DFT results

[r2SCAN+rVV10] Pb2EuS3 [P-3m1, #164]: interband ε2 at 0.5 eV = 4.0, interband ε2 at 0.75 eV = 4.6, interband ε2 at 1 eV = 5.0, interband ε2 at 1.25 eV = 4.2, interband ε2 at 1.5 eV = 1.9, interband ε2 at 2 eV = 2.3